Calculated properties

Task: estimate the r²SCAN result for Ra4Ir2O9 (P-3m1).
Answer: volume of the unit cell 251.4 Å³ and number of atoms in the cell 15